Calculated properties

At the PBEsol level, hexagonal ZrPtGe (P6₃mc) shows a unit cell volume (Z = 2) of 105.1 Å³ and a volume per atom of 17.51 Å³.